Calculated properties

Calculations on Fe2HfThH6 (R-3m, rhombohedral) with r2SCAN yield a shear modulus of 84.9 GPa, a Young's modulus of 213 GPa, a Poisson ratio of 0.26, a density of 9.66 g/cm³, a hydrostatic bulk modulus of 144 GPa and a universal anisotropy index of 0.15.
With r2SCAN, we obtain for Zn8CuIr2 (Immm, orthorhombic) a formation energy of -0.16 eV per atom.
Calculations on MnHfO4 (P2/c) (at 300 K) with r2SCAN+U yield a lattice thermal conductivity within one 100 nm grain (a) of 4.0 W/(m K), a lattice thermal conductivity within one 100 nm grain (b) of 2.5 W/(m K) and a lattice thermal conductivity within one 100 nm grain (c) of 4.1 W/(m K).
Calculations on C14 Ni3W2Si with r2SCAN yield a unscreened plasma energy of free electrons of 2.97 eV, a least unscreened plasma energy over polarisations of 2.85 eV, a lowest plasmon of 23.30 eV, a sunlight absorbed by an opaque piece of 40 %, a daylight through a 10 nm film of 18 % and a width of hyperbolic range of 0.00 eV.
With r2SCAN, we obtain for SrAgSi (P-6m2) an absorption of a small sphere in water (400 to 700 nm) of 38 μm²/μm³ and an absorption of a small sphere in water (700 to 1350 nm) of 7.0 μm²/μm³.
Calculations on CrN2 (P63/mmc, hexagonal) with r2SCAN yield a formation energy of -0.35 eV per atom.
Calculations on the K6MgTa2P6O24(0001) surface (R-3, rhombohedral) with r2SCAN+rVV10 yield a surface semilocal electron affinity of 1.42 eV and a surface semilocal ionisation energy of 5.56 eV.
With r2SCAN, we obtain for Al2Ba3Si4 (C2/m, monoclinic) a mean Bader basin volume (Ba) of 28.8 Å³, a mean Bader basin volume (Al) of 14.6 Å³ and a mean Bader basin volume (Si) of 31.5 Å³.
Calculations on an aluminum(111) contact to 1L platinum disulfide with r2SCAN+rVV10 yield a unrelaxed work of separation of 0.700 J/m², a spacing of 2.43 Å, a work function of the contact of 4.08 eV and a change of vacuum level on adding the sheet of 1.05 eV.
Calculations on Im-3m tungsten(110) on P42/mnm germanium dioxide (100) with r2SCAN+rVV10 with HSE06 band edges (remark: this method failed a lab check: a barrier's change between two metals on one substrate) yield an electron barrier of 0.07 eV and a hole barrier of 3.68 eV.
With r2SCAN+rVV10, we obtain for BiAuCa (R3m, rhombohedral) a nearest neighbours (Au–Bi) of 2.79 Å and a nearest neighbours (Ca–Au) of 2.97 Å.
Calculations on GaCrIr2 (P4/mmm, tetragonal) with r2SCAN yield an interband ε2 (3 eV) of 29 and an interband ε2 (5 eV) of 8.3.
Calculations on BaMnCm2S5 (I4/mcm) with r2SCAN yield a distance to the next valence band of its spin of 0.00 eV.
With r2SCAN+rVV10 with HSE06 band edges, we obtain for Fd-3m silicon(111) on I41/a niobium dioxide (101) a valence offset (film less substrate) of 0.55 eV.
Calculations on Mo6AlSn (Pm-3) with r2SCAN yield a mean Bader basin volume (Mo) of 16.8 Å³, a mean Bader basin volume (Al) of 8.9 Å³ and a mean Bader basin volume (Sn) of 17.5 Å³.
With PET-OMAD-S+D3(BJ) (machine-learned potential), we obtain for CsH (P63/mmc, hexagonal) a formation energy of -0.28 eV per atom. When CsH (Fm-3m) is measured, the formation enthalpy is -54.18 kJ/mol (298 K).